| Formula | Symmetry | Case | Functional | Remark | CBM effective mass [m_e] |
|---|---|---|---|---|---|
| lanthanum aluminum sulfide (LaAlS3) | R-3c | - | DFT (r2SCAN) | - | 0.73 |
| LaZnAsO | R-3m | - | DFT (PBEsol) | - | 0.18 |
| ordered SrZn0.25Hg0.75O2 | R-3m | - | DFT (r2SCAN) | - | 0.61 |
| ordered Al0.8Ga0.2As | I-4 | - | DFT (r2SCAN) | doubtful | 0.32 |
| Ga2SiGeO6 | P31m | at 9 GPa | mBEEF | - | 0.36 |
| RbAlO2 (rubidium aluminate) | I-42d | - | DFT-LDA | - | 0.37 |
| ordered Mg0.8Cd0.2Se0.4Te0.6 | R3m | - | SG4 | - | 0.16 |
| Fr2NbOF5 | I4mm | - | DFT (r2SCAN) | - | 36.00 |
| Ag2CdSiSTe3 | Cm | Cm ordered phase, 50% dissimilar pairs | DFT (PBEsol) | - | 0.09 |
| Sb2SnSe5 | P1 | - | r2SCAN+D3(BJ) | - | 0.75 |
| magnesium plutonium iridium oxide (Mg2PuIrO8) | Cmmm | - | DFT (r2SCAN) | - | 2.70 |
| Sr2SH2 | I4/mmm | - | DFT (r2SCAN) | - | 0.50 |
| Sr3RhCmO6 | R-3c | - | DFT (r2SCAN) | - | 5.60 |
| ordered Cu3Ta0.5Nb0.5S4 | P-4m2 | - | DFT (r2SCAN) | - | 1.40 |
| Mg2MnO2(BO3) | Pbam | - | r2SCAN+U | - | 2.50 |
| LiNbO3-type lithium osmate | R3c | - | DFT (r2SCAN) | - | 0.57 |
| GaSBr | Pmn21 | - | rVV10 | - | 0.28 |
| Cs3PdF6 | P4/mnc | - | DFT (r2SCAN) | - | 3.70 |
| BiHfZrO6 | Cmm2 | - | DFT (r2SCAN) | - | 1.10 |
| iron platinum oxide (Fe2Pt2O7) | Fd-3m | - | r2SCAN+U | - | 1.80 |
| FeGaIrO6 | P-31c | - | r2SCAN+U | - | 1.10 |
| MgZnGeSe4 | I-4 | - | DFT (r2SCAN) | - | 0.23 |
| Rb2MnCl4F2 | I4/mmm | - | r2SCAN+U+rVV10 | - | 4.80 |
| HfZr2Se5S | Cm | - | r2SCAN+D3(BJ) | doubtful | 0.54 |